Compound  Symmetry  Theory  Unit cell volume [Å³]  Number of formula units Z  Volume per atom [Å³]
GaAl<sub>3</sub>P<sub>2</sub>Sb<sub>2</sub>  P-4m2  PBEsol  195.0  1  24.38